We ran r2SCAN meta-GGA on TiRu2Ta in P4/mmm, No. 123 and found that its lowest optical phonon at the zone centre (negative if imaginary) is 128.5 cm⁻¹, its resistivity from phonons at 300 K (in the basal plane) is 37.27 μΩ cm, its resistivity from phonons at 300 K (along c) is 35.51 μΩ cm, its electron-phonon coupling constant λ is 0.762 and its electrons' mean free path at 300 K is 4.034 nm.